Simulation summary

When CuAl₆ (#148) is calculated with r2SCAN, the volume of the conventional unit cell (hexagonal axes, 21 atoms) is 319.5 Å³ and the volume per atom is 15.21 Å³.
When Mg₃SnSTeSe₂ (#8) is calculated with HSE06, the volume of the conventional unit cell is 368.4 Å³ and the number of formula units Z is 2.
When CoNi₃ (#166) is calculated with r2SCAN, the volume of the conventional unit cell (hexagonal axes) is 126.7 Å³ and the number of formula units Z is 3.
We ran r²SCANh on InGa₂N₃ (#9) and found that its volume of the conventional unit cell (Z = 4) is 301.0 Å³ and its volume per atom is 12.54 Å³.
We ran PET-OMat-S (machine-learned potential) on Sc₂YN₃ (#12) and found that its volume of the conventional unit cell is 303.0 Å³, its number of formula units Z is 4 and its volume per atom is 12.63 Å³.
We ran rMS-RPBEl on SrCa₃Mg₆Ga₂ (#160) and found that its volume of the conventional unit cell (hexagonal axes, 36 atoms) is 1002 Å³.
We ran PBE on YNi₂Ge₂ (#139) and found that its volume of the conventional unit cell (10 atoms) is 162.9 Å³ and its volume per atom is 16.29 Å³.
When CoPd₄Ni₂Ag (#99) is calculated with EAM (force field), the volume of the conventional unit cell is 110.7 Å³, the number of formula units Z is 1 and the volume per atom is 13.84 Å³.